First-principles data

formula; symmetry; theory; unit cell volume [Å³]; number of atoms in the cell
ScSbO4; Cmmm; DFT-PBEsol; 142.8; 12